Calculated properties

According to r2SCAN, CoGa4 in Im-3m has a calculated energy gap of 0.0 eV.
According to PET-MAD-S 1.6+D3(BJ) (machine-learned potential), Lu$_{2}$LaF$_{3}$At$_{6}$ in Cm, No. 8 has a heat of formation of -2.4 eV atom⁻¹.
At the r2SCAN+U level, FeSr$_{2}$SbO$_{6}$ in I4/m, No. 87 (remark: has imaginary modes) shows a softest phonon mode frequency (negative if unstable) of -17 cm⁻¹ and an ω$_{max}$ of 767 cm⁻¹.
At the r2SCAN level, Ru$_{2}$CaC$_{2}$ in I4/mmm, No. 139 shows a ruthenium 4d occupation number per atom of 7.0, an occupied Ru 4d band centre relative to E$_{F}$ of -3.35 eV, a carbon 2p occupation number per atom of 3.2 and an occupied C 2p band centre relative to E$_{F}$ of -4.91 eV.